titanium (#225) / MACE-MPA-0 (machine-learned potential) / unit cell volume 69.56 Å³ / number of atoms in the cell 4 / volume per atom 17.39 Å³
NaBeB3O6 (#33) / r2SCAN / volume of the unit cell (Z = 4) 474.3 Å³
YRhP (yttrium rhodium phosphide) (#189) / r2SCAN+SOC / conventional cell volume 153.9 Å³ / number of atoms in the cell 9 / volume per atom 17.10 Å³
Zr2Pd2InAs (zirconium palladium indium arsenide) (#122) / PBEsol / cell volume V 477.6 Å³ / number of formula units Z 4 / volume per atom 19.90 Å³
K2Pd2PtTe4 (potassium palladium platinum telluride) (#12) / r2SCAN+rVV10+SOC / unit-cell volume (18 atoms) 529.9 Å³ / volume per atom 29.44 Å³
CaAl2Si2-type BaCd2As2 / PET-OMAD-S (machine-learned potential) / cell volume V (Z = 1) 133.8 Å³ / volume per atom 26.76 Å³
Tl4TiO4 (thallium titanium oxide) (#12) / r2SCAN / cell volume V 902.9 Å³ / number of formula units Z 4
intermetallic V5Mo (#12) / r2SCAN / unit cell volume 165.5 Å³ / number of formula units Z 2
C15 ZrZn2 / r2SCAN / volume of the unit cell (24 atoms) 397.7 Å³
SrLa2SnC (strontium lanthanum tin carbide) (#123) / r2SCAN / conventional cell volume 145.1 Å³ / number of atoms in the cell 5
caesium hexachloroniobate(V) (#225) / PBE / volume of the conventional unit cell 1657 Å³ / number of atoms in the cell 32
Cu3SbTe2S2 (#35) / r2SCAN / unit cell volume 376.0 Å³ / number of formula units Z 2
Na4TaNb3Se6Te2 (#8) / SevenNet-l3i5 (machine-learned potential) / unit cell volume (32 atoms) 708.8 Å³
AgCuNiSnTe4 (#82) / PBEsol / unit cell volume 443.8 Å³ / number of atoms in the cell 16
intermetallic YSn3 (#225) / PBEsol / cell volume V (Z = 4) 426.2 Å³ / volume per atom 26.64 Å³
Sn3NbTe5 (tin niobium telluride) (#63) / r2SCAN+rVV10 / unit cell volume (36 atoms) 1101 Å³ / volume per atom 30.59 Å³
MgRh4Ga3 (R-3m) / r2SCAN / unit cell volume (hexagonal axes) 328.3 Å³ / number of formula units Z 3
bcc elemental chromium / r2SCAN / conventional cell volume 25.98 Å³ / number of atoms in the cell 2 / volume per atom 12.99 Å³
intermetallic Hf2IrCu (#225) / HSE06 / conventional cell volume 276.9 Å³ / number of atoms in the cell 16
SrRhHgGa2 (P4/mmm) / PBEsol / volume of the conventional unit cell (Z = 1) 117.0 Å³
TaNbC2 (tantalum niobium carbide) (#194) / r2SCAN / cell volume V 89.20 Å³ / number of formula units Z 2
Sr2HgGe3(PO4)6 (#12) / r2SCANh / cell volume V 864.7 Å³ / number of formula units Z 2
Y4SnN3 (P63/mmc) / r2SCAN / cell volume V 282.6 Å³ / number of formula units Z 2
Ba4SeSTe2 (#25) / r2SCAN / cell volume V 315.1 Å³ / number of formula units Z 1